- P1 Te2 Ti2 (R-3m): r2SCAN+rVV10 magnetic moment per atom 0.00 μ_B/atom
- Al2 Cu2 S1 Se3 (C2): r2SCAN+rVV10 magnetic moment per atom 0.00 μ_B/atom
- Cl8 H2 Pu1 Tl1 (P-1): r2SCAN+rVV10 magnetic moment per atom 0.25 μ_B/atom
- gadolinium zirconium oxide Gd3ZrO (P-4m2): DFT-r2SCAN magnetic moment per atom 0.00 μ_B/atom